DFT results

DFT-PBEsol gives K2 La1 Sc1 Te4 (C2/m) a volume of the unit cell of 552.2 Å³ and a number of atoms in the cell of 16.
DFT-r2SCAN gives Ba1 In1 N1 (P4/nmm) a unit cell volume (Z = 2) of 143.9 Å³.
DFT-r2SCAN gives In1 N3 Si1 Zn1 (Cc) a unit cell volume of 284.3 Å³, a number of formula units Z of 4 and a volume per atom of 11.85 Å³.
PET-OMat-S (machine-learned potential) predicts that As1 In3 P1 Sb1 (Cm) has a unit cell volume of 739.2 Å³ and a number of formula units Z of 4.
MS-B86bl gives Ba2 O1 Sn1 Sr1 (P4/mmm) a conventional cell volume of 158.3 Å³ and a number of atoms in the cell of 5.
MACE-MPA-0 (machine-learned potential) gives Pt6Ir4AlCo (Amm2) (remark: not the ground state) a unit cell volume of 353.3 Å³ and a number of formula units Z of 2.
r2SCAN+rVV10 predicts that Cd1 Mg2 S1 Te4 Zn2 (Cm) has a unit cell volume (20 atoms) of 586.1 Å³.
PET-OMAD-S (machine-learned potential) gives Bi2 Cd1 Si1 (I-42d) a cell volume (Z = 4) of 528.3 Å³ and a volume per atom of 33.02 Å³.
PET-OMAD-S (machine-learned potential) gives hexagonal InN a unit-cell volume of 62.12 Å³ and a number of formula units Z of 2.
DFT-r2SCAN predicts that TiP-type ZrP has a volume of the conventional unit cell (Z = 4) of 149.8 Å³.
PET-OMat-S (machine-learned potential) gives Nb1 Ru1 Ti2 (P4/mmm) a volume of the conventional unit cell of 64.56 Å³ and a number of formula units Z of 1.
DFT-r2SCAN predicts that cubic double perovskite Ba₂BiSbO₆ has a conventional cell volume (40 atoms) of 631.2 Å³.
DFT-r2SCAN predicts that N2 Ta1 W1 (P3m1) has a unit cell volume (16 atoms) of 166.0 Å³.
PET-OMat-S (machine-learned potential) gives Ge2SiC (P3m1) a cell volume (4 atoms) of 67.31 Å³.
DFT-r2SCAN gives K1 Ni3 Sb3 Ti2 (P3m1) a cell volume of 187.7 Å³ and a number of atoms in the cell of 9.
r2SCAN+rVV10 gives Cs1 Hf4 N5 (R-3m) a volume of the unit cell (hexagonal axes) of 408.9 Å³, a number of atoms in the cell of 30 and a volume per atom of 13.63 Å³.